We ran optPBE-vdW on Au4 Mg2 S3 Se5 (P1, No. 1) (remark: doubtful) and found that its hole mass (harmonic mean over directions) is 0.893 m_e.